Computed values

When CrFeCuTe$_{4}$ (#91) is calculated with DFT-r2SCAN, the magnetic moment per formula unit is 4.07 μB.